Computed values

DFT-r2SCAN run on sinoite (Si2ON2), hole self-trapping finished: polaron binding energy = 0.26 eV, energy level above the valence band maximum = 1.13 eV, lattice distortion energy = 0.87 eV, hopping activation energy E_a = 0.10 eV
DFT-r2SCAN run on Nb3Bi7O18 in P1, no. 1, self-trapped electron polaron finished: polaron binding energy = 0.23 eV, E_c − E_t = 0.65 eV, lattice distortion energy = 0.42 eV
DFT-r2SCAN run on half-Heusler AlLiGe, hole self-trapping (remark: no self-trapped carrier was found) finished: polaron binding energy = 0.00 eV
DFT-r2SCAN run on In3P2O8 in I-43d, no. 220, hole self-trapping finished: polaron binding energy = 0.88 eV, energy level above the valence band maximum = 2.04 eV, lattice distortion energy = 1.16 eV
r2SCAN+rVV10 run on Ag2CdSnS4 in I-42m, self-trapped hole (remark: no self-trapped carrier was found) finished: polaron binding energy = 0.00 eV
DFT-r2SCAN run on Sr2PO3N in Pnma, no. 62, hole self-trapping finished: polaron binding energy = 0.71 eV, energy level above the valence band maximum = 1.87 eV, lattice distortion energy = 1.16 eV, hopping activation energy E_a = 0.33 eV
r2SCAN+rVV10 run on SrIn2S4 in Fddd, self-trapped electron (remark: no self-trapped carrier was found) finished: polaron binding energy = 0.00 eV
r2SCAN+rVV10 run on HgCd3Te4 in P-4m2, self-trapped electron (remark: no self-trapped carrier was found) finished: polaron binding energy = 0.00 eV
r2SCAN+rVV10 run on Pd3P2S8 in P-3m1, no. 164, hole self-trapping (remark: no self-trapped carrier was found) finished: polaron binding energy = 0.00 eV
DFT-r2SCAN run on TiGa4O8 in C2/m, no. 12, hole self-trapping finished: polaron binding energy = 0.85 eV, energy level above the valence band maximum = 2.10 eV, lattice distortion energy = 1.25 eV, hopping activation energy E_a = 0.34 eV
DFT-r2SCAN run on ZnCaF4 in I41/a, no. 88, self-trapped electron polaron finished: polaron binding energy = 0.63 eV, E_c − E_t = 3.13 eV, lattice distortion energy = 2.50 eV
r2SCAN+rVV10 run on Te2SO7 in Pmn21, no. 31, self-trapped electron polaron finished: polaron binding energy = 1.20 eV, E_c − E_t = 3.36 eV, lattice distortion energy = 2.16 eV, hopping activation energy E_a = 0.44 eV